DFT results

K3PaNp2O9 (P-3m1) was studied in HSE06 hybrid DFT, where its theoretical bandgap equals 2.9 eV.
Within HISS, Rb2Zn2OS2 (C2/m) is found to have a theoretical bandgap of 4.2 eV.
WPd3 intermetallic (No. 139) (uniaxial strain ε = +2% along [110]) was studied in SCAN, where its theoretical bandgap equals 0.0 eV.
The (010) facet of palladium germanide (Pd3Ge) (No. 62) (11.6 Å thick film) was studied in r2SCAN+SOC, where its theoretical bandgap equals 0.0 eV.
Within HSE06 hybrid DFT, Ga4AlAs3N2 (C2) is found to have a theoretical bandgap of 1.3 eV.
Within r2SCAN meta-GGA, strontium aluminum selenide (Sr2Al2Se5) (No. 46) is found to have a theoretical bandgap of 0.7 eV.
cesium rubidium protactinium selenide (Cs2RbPaSe4) (No. 10) was studied in HSE06 hybrid DFT, where its theoretical bandgap equals 2.2 eV.
AlPu3S6 (Cmc21) was studied in HSE06 hybrid DFT, where its theoretical bandgap equals 2.5 eV.
Sr(OH)I (No. 62) was studied in HSE06 hybrid DFT, where its theoretical bandgap equals 4.9 eV.
ScInGaAl3P6 (No. 143) was studied in HSE06 hybrid DFT, where its theoretical bandgap equals 2.5 eV.
cesium tantalum niobium nitride (Cs4TaNb3N8) (No. 81) was studied in HSE06 hybrid DFT, where its theoretical bandgap equals 2.6 eV.
BaPt2GeSi (P4/nmm) was studied in r2SCAN meta-GGA, where its theoretical bandgap equals 0.0 eV.
Within HSE06+D3, HfTiS4 (P-3m1) (4 + 4 superlattice) is found to have a theoretical bandgap of 1.1 eV.
Within r2SCAN meta-GGA, MgSiO3 orthopyroxene is found to have a theoretical bandgap of 5.7 eV. In the lab, it shows a band gap of 8.8 eV (enstatite, 300 K, normal-incidence specular reflectance).
C18H4Br4N4S4 (No. 2) was studied in rVV10, where its theoretical bandgap equals 1.3 eV.
gallium rhodium oxide (GaRh3O6) (No. 10) was studied in HSE06 hybrid DFT, where its theoretical bandgap equals 0.0 eV.
Fr4Ca3Cl10 (I4/mmm) was studied in r2SCAN+rVV10, where its theoretical bandgap equals 5.6 eV.
Within HSE06 hybrid DFT, Eu2Te4O11 (No. 15) is found to have a theoretical bandgap of 2.6 eV.
barium strontium telluride (Ba2SrTe2) (No. 127) was studied in HSE06 hybrid DFT, where its theoretical bandgap equals 0.0 eV.
ZnGeO3 (No. 15) was studied in DFT (PBEsol), where its theoretical bandgap equals 1.8 eV.
Within HSE06 hybrid DFT, sodium mercury telluride (NaHgTe) (No. 12) (remark: doubtful: it relaxed to a cell whose proportions differ from the given one's by over 8%) is found to have a theoretical bandgap of 1.8 eV.
Within r2SCAN meta-GGA, K2Rb2SSe (No. 99) is found to have a theoretical bandgap of 2.3 eV.
Within PBEsol+DMFT, nickel silicide (Ni3Si) (No. 221) ((110)-plane biaxial strain: -2%) is found to have a theoretical bandgap of 0.0 eV. In the lab, unstrained Ni3Si (Pm-3m) shows a band gap of 0 eV (metallic, no gap).
yttrium copper selenide (Y5CuSe4) (No. 12) was studied in HSE06 hybrid DFT, where its theoretical bandgap equals 0.0 eV.